Calculated properties

| Compound | Symmetry | Theory | Remark | Hole mass (harmonic mean over directions) [m_e] |
|---|---|---|---|---|
| Au2HgSiS2Se2 | C2 | PBEsol+D3(BJ) | doubtful | 1.138 |